DFT results

## Ni2CuIn (space group P4/mmm)
TPSS results
density of states within about 0.2 eV of the Fermi level: 0.342 states/eV per atom

## orthorhombic MoO2Cl2·H2O (space group Pmn21, #31)
r2SCAN and r2SCAN+rVV10 results
remark: signs depend on the cell's orientation
ions' part of the Pockels coefficient (r42): 0.86 pm/V
ions' part of the Pockels coefficient (r33): 0.51 pm/V
ions' part of the Pockels coefficient (r51): 0.06 pm/V
ions' part of the Pockels coefficient (r13): 0.18 pm/V
ions' part of the Pockels coefficient (r23): -0.84 pm/V

## monoclinic Pb2SnGeTe4 (space group Cm, #8), temperature: 600, bands: hse06, carriers: electrons, doping: 19
phonons at Γ and the response to a field (r2SCAN+rVV10) results
static permittivity, as AMSET was given it: 163.2
polar phonon's effective energy: 16 meV

## TiPt5Ga (space group P4/mmm)
r2SCAN results
absorption of a small sphere in water (400 to 700 nm): 6.8 μm²/μm³
absorption of a small sphere in water (700 to 1350 nm): 2.2 μm²/μm³

## monoclinic CeCuTeS (space group P21/c, #14)
r2SCAN results
field gradient Vzz (Cu): -1.74 ×10²¹ V/m²
field gradient's asymmetry (Cu): 0.37
quadrupole coupling size (Cu): 9.28 MHz
highest NQR line (Cu): 4.75 MHz
field gradient Vzz (Te): 22.0 ×10²¹ V/m²
field gradient's asymmetry (Te): 0.58

## Pb2Se5 (space group P1)
r2SCAN+SOC results
remark: The undoped crystal's own electrons and holes change the coefficient by 10 μV/K or more up to 10¹⁸ per cm³ at 300 K, up to 10¹⁹ at 600 K and up to 10²⁰ at 900 K, and the second set's often at heavier doping and lower temperature too. Those values, of which some even have their sign reversed, hang on the gap, and on giving electrons and holes the same relaxation time. r2SCAN usually makes a gap too narrow. HSE06 gives these bands a gap of 0.59 eV
undoped conductivity over relaxation time (third, 300 K): 0.012 ×10¹⁸ per Ω m s
undoped conductivity over relaxation time (third, 600 K): 0.35 ×10¹⁸ per Ω m s
undoped conductivity over relaxation time (third, 900 K): 1.1 ×10¹⁸ per Ω m s

## orthorhombic Sc4Bi3As (space group Cmmm, #65)
r2SCAN+rVV10 results
bulk modulus: 72 GPa

## Pnma Co2Si(101) on P63/mmc MnAs(10-10)
r2SCAN+rVV10 results
shortest distance across: 2.31 Å
contact potential: 0.0622 eV

## cubic YN2 (space group Fm-3m, #225)
HSE06 results
volume: 14 Å³/atom

## cubic La2NiRh (space group Fm-3m, #225)
r2SCAN results
calculated band gap: 0.0 eV

## CS2 (space group Pbcn), at 2 GPa
vdW-DF3-opt1 results
volume: 21 Å³/atom

## Y2Hf2O5S2 (space group I4/mmm), holes
r2SCAN+SOC results
Seebeck coefficient at 600 K (doping 1e+18 per cm³): 614 μV/K
Seebeck coefficient at 600 K (doping 1e+19 per cm³): 417 μV/K
Seebeck coefficient at 600 K (doping 1e+20 per cm³): 226 μV/K
Seebeck coefficient at 600 K (doping 1e+21 per cm³): 62 μV/K

## monoclinic C10H12Co2N2O10 (space group P21/c, #14)
r2SCAN+rVV10 shifted to the HSE06 gap results
refractive index at 589 nm (at 21° from c): 1.64
refractive index at 589 nm (at 20° from a): 1.70
refractive index at 589 nm (along b): 1.72

## rhombohedral tin sesquioxide (space group R-3, #148)
a model fitted to full electron-phonon transport (PBEsol, on bands fitted to HSE06's) results
best power factor with holes, as a mean over directions, by a model fitted to full matrix elements: 4.5 μW/(cm K²)

## cubic cadmium selenide (space group F-43m, #216)
r2SCAN results
highest zone-centre vibration of the computed cell: 180.5 cm⁻¹

## monoclinic La4Bi3Te (space group P2/c, #13), (100) plane strained biaxially by -0.5%
HSE06 results
density of states within about 0.4 eV of the Fermi level: 0.274 states/eV per atom
energy relative to the unstrained cell: 0.448 meV/atom
mean in-plane stress, positive in tension: -0.405 GPa